## Sn2SeS (Pmc21), temperature: 900, bands: hse06, carriers: holes, doping: 19
AMSET without the carriers' screening of phonons (r2SCAN's bands fitted to HSE06's, with spin-orbit coupling) results
Fröhlich scattering fraction for holes in the impurity-free crystal at 900 K: 90 %
hole POP scattering rate at 900 K (undoped crystal): 160.4 per ps
p-type Seebeck coefficient S (10¹⁹ cm⁻³, 900 K, AMSET): 339 μV/K